DFT results

Ca4VO5 (R-3m, no. 166) / r2SCAN+U / magnetic moment: 0.00 μB per formula unit
Fe3GaH (Pm-3m, no. 221) / r²SCAN / total magnetic moment per formula unit: 7.52 μB
RuRh2 (P-3m1, no. 164) / PBEsol / magnetic moment per formula unit: 0.00 μB
Ni8O7 (Fm-3m, no. 225) / r²SCAN / total spin moment: 0.00 μB/formula unit
MgCdZn2Te4 (I-4) / r2SCAN+rVV10 / total spin moment per formula unit: 0.00 μB
La2Bi4O9 (C2) / r²SCAN / total spin moment per formula unit: 0.00 μB
MnCoO4 (Imma, no. 74) / r2SCAN+rVV10 (remark: another spin order may be lower) / total spin moment: 4.00 μB per formula unit
Pd3Pt5Se8 (P-4, no. 81) / HSE06 / net moment: 0.00 μB per formula unit
Ca2Cu2HfS5 (C2/m, no. 12) / PBE0 / magnetic moment: 0.00 μB/formula unit
CsKCl2 (I41/amd, no. 141) / r2SCAN+rVV10 / total spin moment: 0.00 μB/formula unit
beta-NiS / PBE / total spin moment: 0.00 μB/formula unit
Mg4MnPd5 (P4/mmm, no. 123) / r2SCAN+rVV10 (remark: not the ground state) / net moment: 4.57 μB/formula unit